Computed values

Calculations on ZnCr2O4 (Fd-3m) with r²SCAN yield a unit-cell volume (56 atoms) of 576.8 Å³ and a volume per atom of 10.30 Å³.
With SevenNet-l3i5 (machine-learned potential), we obtain for SiGeN$_2$O (No. 4) a unit cell volume of 131.4 Å³ and a number of atoms in the cell of 10.
Calculations on BaAgSb (No. 194) with GGA-PBEsol yield a unit-cell volume of 182.4 Å³, a number of atoms in the cell of 6 and a volume per atom of 30.40 Å³.
With PET-OMat-S+D3(BJ) (machine-learned potential), we obtain for CdO (No. 160) a unit-cell volume (hexagonal axes) of 300.7 Å³, a number of formula units Z of 9 and a volume per atom of 16.70 Å³.
Calculations on KPu2F8 (C2/m) with r²SCAN yield a conventional cell volume of 331.8 Å³ and a number of atoms in the cell of 22.
Calculations on Hf$_3$ZrO$_8$ (No. 2) with SevenNet-0+D3(BJ) (machine-learned potential) yield a cell volume of 239.8 Å³ and a number of atoms in the cell of 24.
Calculations on Al$_5$Ga$_3$P$_4$As$_4$ (No. 8) with HSE yield a volume of the conventional unit cell of 710.5 Å³, a number of formula units Z of 2 and a volume per atom of 22.20 Å³.
With GGA-PBEsol, we obtain for SnGe (P3m1) a unit cell volume of 90.65 Å³ and a number of atoms in the cell of 4.
Calculations on Zr6MnInBi (P-6) with GGA-PBEsol yield a volume of the conventional unit cell (Z = 1) of 189.8 Å³ and a volume per atom of 21.09 Å³.
Calculations on MnTe (No. 194) with TM (remark: not the ground state) yield a unit cell volume (4 atoms) of 87.23 Å³.
With r²SCAN, we obtain for NdRu₂Ge₂ (I4/mmm) a conventional cell volume of 182.8 Å³, a number of formula units Z of 2 and a volume per atom of 18.28 Å³.
With r2SCAN+U, we obtain for MnVO$_3$ (No. 63) a volume of the unit cell of 296.4 Å³ and a number of atoms in the cell of 20.
Calculations on K$_2$NaPb$_2$Cl$_8$ (No. 2) with PET-MAD-S 1.6 (machine-learned potential) yield a volume of the unit cell of 475.6 Å³, a number of formula units Z of 1 and a volume per atom of 36.58 Å³.
Calculations on ZnIn2GeN4 (I-42m) with GGA-PBEsol yield a volume of the unit cell (16 atoms) of 212.3 Å³ and a volume per atom of 13.27 Å³.
Calculations on RbPb2F5 (I4/mcm) with r2SCAN+rVV10 yield a unit cell volume (32 atoms) of 584.0 Å³.
Calculations on MoPtAl$_2$ (No. 123) with TM yield a unit cell volume (Z = 1) of 57.81 Å³.
With r²SCAN, we obtain for Ca2MgP2 (Pmmn) a volume of the conventional unit cell (Z = 2) of 233.2 Å³ and a volume per atom of 23.32 Å³.
With PET-OMAD-S+D3(BJ) (machine-learned potential), we obtain for Cd$_2$SeTe (No. 156) a unit cell volume of 120.1 Å³ and a number of formula units Z of 1.
Calculations on Tl$_2$Cu$_2$HfSe$_4$ (No. 12) with r²SCAN yield a cell volume (Z = 2) of 423.5 Å³ and a volume per atom of 23.53 Å³.
With rigid-ion Morse (force field), we obtain for BaFe$_2$ZrO$_6$ (No. 123) a cell volume V of 115.3 Å³ and a number of formula units Z of 1.
Calculations on Sn$_7$PbS$_2$Se$_2$Te$_4$ (No. 1) with GGA-PBEsol yield a conventional cell volume of 450.2 Å³, a number of formula units Z of 1 and a volume per atom of 28.14 Å³.
With AM05, we obtain for Mg$_5$S$_2$Se$_2$Te (No. 160) a conventional cell volume (hexagonal axes) of 785.5 Å³ and a number of formula units Z of 3.
With r²SCAN, we obtain for SrIr2CuGa4 (R-3m) a conventional cell volume (hexagonal axes) of 430.8 Å³ and a number of formula units Z of 3.
With PBEsol+D3(BJ), we obtain for CsLiSe (No. 187) a cell volume (Z = 1) of 84.64 Å³ and a volume per atom of 28.21 Å³.